First-principles data

compound; space group; functional; theoretical bandgap energy [eV]
YBi3Te6; R-3m; HSE; 1.33